Calculated properties

PtPd [I41/amd]
functional: WC
unit cell volume (8 atoms): 118.5 Å³

Ge6MoW2 [C222]
functional: DFT (PBEsol)
unit cell volume (Z = 2): 268.5 Å³

PdAuAgGa [I-4m2]
functional: DFT (r2SCAN)
unit cell volume (8 atoms): 128.1 Å³

Zn2SeTe [P2]
functional: DFT (PBEsol)
unit cell volume: 270.8 Å³
number of formula units Z: 3

CaCl6Sn [P312]
functional: DFT (PBEsol)
unit cell volume: 207.3 Å³
number of atoms in the cell: 8
volume per atom: 25.91 Å³

PtS6SnTi [R3]
functional: HSE06+D3(BJ)
unit cell volume (hexagonal axes, 27 atoms): 527.6 Å³

Mg2PdZn [P4/mmm]
functional: DFT (LDA)
unit cell volume (4 atoms): 62.57 Å³

ordered Al0.25Ga0.75N [P-43m]
functional: DFT (PBEsol)
unit cell volume: 89.10 Å³
number of atoms in the cell: 8

F6GaLa [R-3m]
functional: DFT (r2SCAN)
unit cell volume (hexagonal axes, 24 atoms): 289.7 Å³
volume per atom: 12.07 Å³

CaFe2O5Sr [C2]
functional: PBE+U
unit cell volume (36 atoms): 481.0 Å³

CaCuTeO5 [C2/c]
functional: DFT (r2SCAN)
unit cell volume: 399.7 Å³
number of atoms in the cell: 32
volume per atom: 12.49 Å³

S3Ti [P2_1/m]
functional: B3LYP
remark: it relaxed far from the starting structure
unit cell volume (8 atoms): 218.1 Å³

Li2MgO8Pd3 [R-3m]
functional: DFT (r2SCAN)
unit cell volume (hexagonal axes): 457.4 Å³
number of atoms in the cell: 42

Au4V [C2/m]
functional: SevenNet-l3i5 (machine-learned potential)
unit cell volume: 173.5 Å³
number of formula units Z: 2
volume per atom: 17.35 Å³

HfS8SiSnZr [Pmmm]
functional: DFT (PBEsol)
unit cell volume: 255.1 Å³
number of formula units Z: 1

ordered Hf0.6Ti0.4O2 [R-3m]
functional: DFT (r2SCAN)
unit cell volume (hexagonal axes): 453.9 Å³
number of atoms in the cell: 45
volume per atom: 10.09 Å³

B3O6Sb [P2_12_12_1]
functional: r2SCAN+rVV10
unit cell volume: 526.8 Å³
number of formula units Z: 4

Al7Bi3P2Sb2 [R3m]
functional: r2SCAN+rVV10
unit cell volume (hexagonal axes): 1164 Å³
number of atoms in the cell: 42
volume per atom: 27.71 Å³

rocksalt FLi
functional: DFT (r2SCAN)
unit cell volume: 63.52 Å³
number of atoms in the cell: 8
volume per atom: 7.940 Å³

Ag4PdSr [P-6m2]
functional: DFT (r2SCAN)
unit cell volume (Z = 1): 124.9 Å³
volume per atom: 20.82 Å³

SSe4Zn5 [R3m]
functional: DFT (r2SCAN)
unit cell volume (hexagonal axes): 662.4 Å³
number of formula units Z: 3

Rb2PdO2 [Immm]
functional: DFT (r2SCAN)
unit cell volume (10 atoms): 178.9 Å³
volume per atom: 17.89 Å³

BiC2STi4 [P-6m2]
functional: DFT (r2SCAN)
unit cell volume: 113.4 Å³
number of formula units Z: 1
volume per atom: 14.17 Å³

GeMnO4 [I4_1md]
functional: DFT (r2SCAN)
unit cell volume: 222.2 Å³
number of atoms in the cell: 24